First-principles data

β-Fe2Mo3O12 was studied in r2SCAN+U, where its formation energy equals -1.9 eV/atom. When Fe2Mo3O12 (P21/c) is measured, the formation enthalpy is -702 kcal/mol, or -1.79 eV/atom (298 K).